DFT results

crystal; space group; functional; calculated least direct gap [eV]; calculated band gap with spin-orbit coupling [eV]
RbPb2NpCl8; Pmmm; r²SCAN+rVV10; 1.93; 1.20